Computed values

| crystal | space group | system | method | result |
|---|---|---|---|---|
| V2FePt | P4/mmm | - | r2SCAN meta-GGA | absorption of a small sphere in water (400 to 700 nm) 8.7 μm²/μm³; absorption of a small sphere in water (700 to 1350 nm) 3.5 μm²/μm³ |
| Au3 Ti2 | No. 63 | - | PET-OMat-S (machine-learned potential) | lowest optical phonon at the zone centre (negative if imaginary) 53.77 cm⁻¹ |
| Br6 Hf1 Li1 Na1 | No. 163 | - | r2SCAN+rVV10 | highest NQR line (Br) 58.7 MHz |
| α-tungstia | No. 129 | sheared by +1.5% between the [001] and [110] axes | r2SCAN meta-GGA | lowest optical phonon at the zone centre (negative if imaginary) -171.9 cm⁻¹ |